Task: estimate the r2SCAN+rVV10 result for orthorhombic potassium holmium copper selenide (KHo2CuSe4) [Cmcm].
Answer: shortest Cu–Se distance 2.43 Å, shortest Ho–Se distance 2.80 Å and shortest K–Se distance 3.16 Å

Task: estimate the r²SCAN result for hexagonal hafnium tin boride (Hf2SnB) [P6_3/mmc].
Answer: shortest Hf–B distance 2.35 Å and shortest Hf–Sn distance 3.11 Å

Q: What does r²SCAN give for orthorhombic intermetallic TaNbFe [Ima2]?
A: The nearest-neighbour Fe–Fe distance is 2.48 Å, the shortest Nb–Fe distance is 2.63 Å and the shortest Ta–Fe distance is 2.63 Å.

Q: What does r²SCAN give for La13Gd3O24 [C2]?
A: The shortest Gd–O distance is 2.30 Å and the shortest La–O distance is 2.40 Å.

Q: What does r²SCAN give for HfZr2Rh4As4 [Pm]?
A: The shortest Rh–As distance is 2.43 Å, the shortest Zr–As distance is 2.68 Å and the shortest Hf–As distance is 2.80 Å.

Task: estimate the r²SCAN result for orthorhombic yttrium cobalt germanide (YCo2Ge4) [Pnma].
Answer: shortest Co–Ge distance 2.38 Å and shortest Y–Ge distance 2.86 Å

Q: What does r²SCAN give for tetragonal intermetallic HfCu2 [I4/mmm]?
A: The nearest-neighbour Cu–Cu distance is 2.60 Å and the shortest Hf–Cu distance is 2.69 Å.

Q: What does r2SCAN+rVV10 give for monoclinic C10H28ClN5O11S [C2]?
A: The shortest H–Cl distance is 2.18 Å.

Q: What does r²SCAN give for tetragonal lanthanum platinum silver arsenide (La2Pt4AgAs3) [P-4m2]?
A: The shortest Pt–As distance is 2.42 Å, the shortest Pt–Ag distance is 2.63 Å and the shortest La–Pt distance is 3.34 Å.

Task: estimate the r²SCAN result for monoclinic intermetallic Rh2Pt4Cu3 [C2/m].
Answer: shortest Pt–Cu distance 2.60 Å and shortest Rh–Cu distance 2.66 Å

Task: estimate the r²SCAN result for LaCo2SiP [I4mm].
Answer: shortest Co–P distance 2.25 Å, shortest Co–Si distance 2.28 Å and shortest La–Co distance 3.14 Å

Task: estimate the r²SCAN result for rhombohedral zinc gallium chromium selenide (Zn2GaCr3Se8) [R-3m].
Answer: shortest Zn–Se distance 2.45 Å, shortest Cr–Se distance 2.54 Å and shortest Ga–Se distance 2.57 Å

Q: What does r²SCAN give for cubic copper chromium sulfide (Cu3CrS4) [P-43m]?
A: The shortest Cr–S distance is 2.19 Å and the shortest Cu–S distance is 2.29 Å.

Task: estimate the r²SCAN result for Pd12SnBi3 [P4/mmm].
Answer: nearest-neighbour Pd–Pd distance 2.81 Å, shortest Pd–Sn distance 2.81 Å and shortest Pd–Bi distance 2.89 Å

Q: What does r²SCAN give for rhombohedral zinc rhodium fluoride (ZnRhF6) [R-3]?
A: The shortest Rh–F distance is 1.92 Å and the shortest Zn–F distance is 2.02 Å.

Q: What does r²SCAN give for trigonal intermetallic Pd7CuAg4 [P-3m1]?
A: The shortest Pd–Cu distance is 2.60 Å, the nearest-neighbour Ag–Ag distance is 2.79 Å and the nearest-neighbour Pd–Pd distance is 2.79 Å.

Q: What does r²SCAN give for tetragonal titanium manganese ruthenium germanide (TiMnRuGe) [I-4m2]?
A: The shortest Mn–Ge distance is 2.65 Å, the shortest Ti–Mn distance is 2.65 Å and the shortest Ti–Ru distance is 2.65 Å.

Task: estimate the r²SCAN result for monoclinic CsYP4O12 [P2_1/c].
Answer: shortest P–O distance 1.48 Å, shortest Y–O distance 2.30 Å and shortest Cs–O distance 3.08 Å

Task: estimate the r2SCAN+rVV10 result for ZnGa2TeSe3 [P1].
Answer: shortest Ga–Se distance 2.42 Å, shortest Zn–Se distance 2.46 Å and shortest Ga–Te distance 2.60 Å

Q: What does r²SCAN give for CaAg2GeS4 [I222]?
A: The shortest Ge–S distance is 2.22 Å, the shortest Ag–S distance is 2.50 Å and the shortest Ca–S distance is 2.90 Å.

Task: estimate the r²SCAN result for cubic cesium mercury cadmium fluoride (Cs2HgCdF6) [Fm-3m].
Answer: shortest Cd–F distance 2.23 Å, shortest Hg–F distance 2.30 Å and shortest Cs–F distance 3.20 Å

Q: What does r²SCAN give for tetragonal intermetallic SrAuAl6 [P4/mmm]?
A: The nearest-neighbour Al–Al distance is 2.61 Å, the shortest Au–Al distance is 2.62 Å and the shortest Sr–Al distance is 3.34 Å.

Q: What does r²SCAN give for tetragonal niobium palladium telluride (NbPd6Te) [P4/mmm]?
A: The shortest Nb–Pd distance is 2.73 Å, the nearest-neighbour Pd–Pd distance is 2.73 Å and the shortest Pd–Te distance is 2.81 Å.

Task: estimate the r²SCAN result for YInGaSn [Pmmm].
Answer: shortest In–Sn distance 3.13 Å and shortest Y–Ga distance 3.13 Å